Computed values

According to r2SCAN, NiAsS (P213) has a conventional cell volume of 183.0 Å³ and a number of formula units Z of 4. At the HISS+SOC level, MgAu₂Sn (Fm3̄m) shows a volume of the unit cell of 307.1 Å³, a number of atoms in the cell of 16 and a volume per atom of 19.20 Å³. At the MACE-MPA-0 (machine-learned potential) level, TaNiSi (R3̄m) shows a volume of the unit cell (hexagonal axes, Z = 6) of 276.0 Å³. According to MS-PBEl, W5Au (Cmmm) has a cell volume (12 atoms) of 191.0 Å³. According to PBEsol, HfZrMo2C4 (C2/m) has a volume of the conventional unit cell of 178.5 Å³ and a number of formula units Z of 2. According to PBE, CsKCl₂ (R3̄m) has a unit-cell volume (hexagonal axes) of 457.0 Å³, a number of formula units Z of 3 and a volume per atom of 38.08 Å³. According to HSE06, ZnAlPSe (R3m) has a unit cell volume (hexagonal axes, Z = 3) of 259.5 Å³ and a volume per atom of 21.63 Å³. According to HSE06, Cu₂GaAlS₄ (I4̄) has a unit-cell volume (16 atoms) of 301.5 Å³. At the r2SCAN level, TbAuGe (P6₃mc) shows a unit cell volume of 125.7 Å³ and a number of atoms in the cell of 6. At the LDA level, Sr₂HfNbO₆ (P4/mmm) shows a volume of the unit cell (10 atoms) of 130.6 Å³. According to r2SCAN, TlRaLaCuO5 (P21) has a unit-cell volume (18 atoms) of 279.2 Å³ and a volume per atom of 15.51 Å³. At the r2SCAN level, B2 ScRh (Pm-3m) shows a volume of the conventional unit cell of 33.10 Å³ and a number of formula units Z of 1.